Task: estimate the r2SCAN result for Hf10Si6C (space group P-31m).
Answer: unit cell volume 292.8 Å³ and number of formula units Z 1

Task: estimate the r²SCAN+rVV10 result for Hg9Se (space group P-1, triclinic).
Answer: cell volume V (Z = 2) 506.2 Å³

Task: estimate the PET-MAD-S 1.6 (machine-learned potential) result for face-centered cubic Pd.
Answer: cell volume V 59.56 Å³, number of atoms in the cell 4 and volume per atom 14.89 Å³

Task: estimate the r2SCAN result for Cu2CoSnSe4 (space group I-42m, tetragonal).
Answer: unit cell volume (16 atoms) 362.1 Å³

Task: estimate the PET-OMAD-S (machine-learned potential) result for BaYPd2Al4 (space group Amm2).
Answer: volume of the conventional unit cell (16 atoms) 336.3 Å³

Task: estimate the r²SCAN+rVV10 result for Sr2YN2 (space group P-3m1).
Answer: volume of the conventional unit cell (Z = 1) 111.1 Å³

Q: What does r2SCAN give for Rh2VSi (space group I4/mmm, tetragonal)?
A: The conventional cell volume is 105.0 Å³, the number of atoms in the cell is 8 and the volume per atom is 13.13 Å³.

Task: estimate the vdW-DF2 result for Sn2CAs4 (space group Aea2).
Answer: unit-cell volume 913.6 Å³ and number of atoms in the cell 28

Task: estimate the LDA result for Pb2SSe (space group R3m).
Answer: cell volume (hexagonal axes) 319.8 Å³ and number of formula units Z 3

Task: estimate the r²SCAN+SOC result for Ti5Ru (space group Cmmm, orthorhombic).
Answer: unit cell volume (Z = 2) 195.1 Å³

Task: estimate the HSE06 result for TiMoSi2C4 (space group P3m1, trigonal).
Answer: unit cell volume (8 atoms) 92.55 Å³ and volume per atom 11.57 Å³

Task: estimate the r²SCAN+rVV10 result for PbSH2 (space group Cm, monoclinic) (remark: doubtful: it relaxed to a cell whose proportions differ from the given one's by over 8%).
Answer: cell volume V 174.6 Å³ and number of atoms in the cell 8